Calculated properties

orthorhombic NbMnCo (space group #74); r2SCAN; energy above hull 101 meV/atom; cohesive energy 4.87 eV/atom; states at Fermi level 0.99 per eV per atom; unenhanced Sommerfeld coefficient 7.02 mJ/(mol K²); density 8.57 g/cm³
orthorhombic YCoAl (space group #62); r2SCAN; energy above hull 37 meV/atom; cohesive energy 4.49 eV/atom; states at Fermi level 0.41 per eV per atom; unenhanced Sommerfeld coefficient 2.91 mJ/(mol K²); density 5.39 g/cm³
tetragonal MnPd₂Cu (space group #123); r2SCAN; energy above hull 0.0 meV/atom; cohesive energy 4.20 eV/atom; states at Fermi level 0.27 per eV per atom; unenhanced Sommerfeld coefficient 2.52 mJ/(mol K²); density 9.82 g/cm³
Ni13Ga5 (space group C2/m); r2SCAN; energy above hull 29 meV/atom; cohesive energy 4.42 eV/atom; states at Fermi level 0.65 per eV per atom; unenhanced Sommerfeld coefficient 27.7 mJ/(mol K²); density 9.17 g/cm³
orthorhombic Ti₂Ni₃Pd₃ (space group #47); r2SCAN; energy above hull 61 meV/atom; cohesive energy 4.95 eV/atom; states at Fermi level 0.25 per eV per atom; unenhanced Sommerfeld coefficient 4.64 mJ/(mol K²); density 9.34 g/cm³
YAu6In2 (space group C2/m); r2SCAN; energy above hull 70 meV/atom; cohesive energy 3.67 eV/atom; states at Fermi level 0.33 per eV per atom; unenhanced Sommerfeld coefficient 6.93 mJ/(mol K²); density 14.09 g/cm³; formation energy with spin-orbit coupling -0.400 eV/atom
orthorhombic Ca₄ZnAl₃ (space group #25); r2SCAN; energy above hull 36 meV/atom; cohesive energy 2.82 eV/atom; states at Fermi level 0.49 per eV per atom; unenhanced Sommerfeld coefficient 9.20 mJ/(mol K²); density 2.35 g/cm³
rhombohedral AgAu₁₂Al₆ (space group #148); r2SCAN; energy above hull 81 meV/atom; cohesive energy 3.68 eV/atom; states at Fermi level 0.27 per eV per atom; unenhanced Sommerfeld coefficient 12.0 mJ/(mol K²); density 13.31 g/cm³; formation energy with spin-orbit coupling -0.246 eV/atom
orthorhombic Ni₄Cu₃Sn (space group #51); r2SCAN; energy above hull 58 meV/atom; cohesive energy 4.20 eV/atom; states at Fermi level 0.50 per eV per atom; unenhanced Sommerfeld coefficient 9.44 mJ/(mol K²); density 9.49 g/cm³; formation energy with spin-orbit coupling -0.009 eV/atom
tetragonal ScPt₈ (space group #139); r2SCAN; energy above hull 0.0 meV/atom; cohesive energy 6.01 eV/atom; states at Fermi level 1.04 per eV per atom; unenhanced Sommerfeld coefficient 22.05 mJ/(mol K²); density 19.13 g/cm³; formation energy with spin-orbit coupling -0.497 eV/atom
tetragonal Co₅PdPt₂ (space group #139); r2SCAN; energy above hull 72 meV/atom; cohesive energy 4.92 eV/atom; states at Fermi level 0.94 per eV per atom; unenhanced Sommerfeld coefficient 17.76 mJ/(mol K²); density 12.93 g/cm³; formation energy with spin-orbit coupling -0.031 eV/atom
cubic CoPtSi (space group #216); r2SCAN; energy above hull 52 meV/atom; cohesive energy 5.52 eV/atom; states at Fermi level 0.39 per eV per atom; unenhanced Sommerfeld coefficient 2.79 mJ/(mol K²); density 11.31 g/cm³; formation energy with spin-orbit coupling -0.479 eV/atom
orthorhombic Ti₃Ir₂Si₃ (space group #63); r2SCAN; energy above hull 82 meV/atom; cohesive energy 6.21 eV/atom; states at Fermi level 0.60 per eV per atom; unenhanced Sommerfeld coefficient 11.36 mJ/(mol K²); density 8.58 g/cm³; formation energy with spin-orbit coupling -0.914 eV/atom
orthorhombic PdPtGa (space group #62); r2SCAN; energy above hull 16 meV/atom; cohesive energy 4.83 eV/atom; states at Fermi level 0.34 per eV per atom; unenhanced Sommerfeld coefficient 2.43 mJ/(mol K²); density 13.97 g/cm³; formation energy with spin-orbit coupling -0.602 eV/atom
Ba4RhO2 (space group Cmcm); r2SCAN+rVV10; energy above hull 92 meV/atom; cohesive energy 4.52 eV/atom; states at Fermi level 0.41 per eV per atom; unenhanced Sommerfeld coefficient 6.79 mJ/(mol K²); density 6.30 g/cm³
Am2MoN4 (space group Fddd); r2SCAN; energy above hull 0.0 meV/atom; cohesive energy 5.23 eV/atom; states at Fermi level 0.53 per eV per atom; unenhanced Sommerfeld coefficient 8.75 mJ/(mol K²); density 9.81 g/cm³; formation energy with spin-orbit coupling -1.083 eV/atom
orthorhombic Mo₂CoB₂ (space group #71); r2SCAN; energy above hull 0.0 meV/atom; cohesive energy 6.13 eV/atom; states at Fermi level 0.52 per eV per atom; unenhanced Sommerfeld coefficient 6.15 mJ/(mol K²); density 8.93 g/cm³
rhombohedral SrZrSb₂ (space group #166); r2SCAN+rVV10; energy above hull 0.0 meV/atom; cohesive energy 4.39 eV/atom; states at Fermi level 0.19 per eV per atom; unenhanced Sommerfeld coefficient 1.80 mJ/(mol K²); density 5.85 g/cm³; formation energy with spin-orbit coupling -1.018 eV/atom
hexagonal Nb₄SnC₂N (space group #187); r2SCAN; energy above hull 64 meV/atom; cohesive energy 6.82 eV/atom; states at Fermi level 0.37 per eV per atom; unenhanced Sommerfeld coefficient 7.04 mJ/(mol K²); density 8.10 g/cm³; formation energy with spin-orbit coupling -0.694 eV/atom
ThRuAsN (space group P4/nmm); r2SCAN; energy above hull 0.0 meV/atom; cohesive energy 6.32 eV/atom; states at Fermi level 0.25 per eV per atom; unenhanced Sommerfeld coefficient 2.32 mJ/(mol K²); density 9.74 g/cm³; formation energy with spin-orbit coupling -1.342 eV/atom
monoclinic Y₅HfN₆ (space group #12); r2SCAN; energy above hull 0.0 meV/atom; cohesive energy 6.62 eV/atom; states at Fermi level 0.12 per eV per atom; unenhanced Sommerfeld coefficient 3.5 mJ/(mol K²); density 6.99 g/cm³; formation energy with spin-orbit coupling -1.979 eV/atom
trigonal Cu₂Au₇ (space group #162); r2SCAN; energy above hull 27 meV/atom; cohesive energy 3.53 eV/atom; states at Fermi level 0.27 per eV per atom; unenhanced Sommerfeld coefficient 5.67 mJ/(mol K²); density 16.96 g/cm³; formation energy with spin-orbit coupling -0.010 eV/atom
CrVSe3 (space group R-3); r2SCAN; energy above hull 53 meV/atom; cohesive energy 4.03 eV/atom; states at Fermi level 0.17 per eV per atom; unenhanced Sommerfeld coefficient 2.05 mJ/(mol K²); density 5.60 g/cm³
tetragonal CaMgAgSn₂ (space group #119); r2SCAN; energy above hull 25 meV/atom; cohesive energy 3.03 eV/atom; states at Fermi level 0.21 per eV per atom; unenhanced Sommerfeld coefficient 2.45 mJ/(mol K²); density 5.38 g/cm³; formation energy with spin-orbit coupling -0.395 eV/atom